First-principles data

1. barium molybdenum oxide (Ba3Mo2O9) in #8: derived from HSE06, and from the study of self-trapping (r2SCAN, with the carrier's self-interaction removed), with any spin-orbit correction theoretical band gap, with any spin-orbit shift, less the depth of the self-trapped electron's level 2.32 eV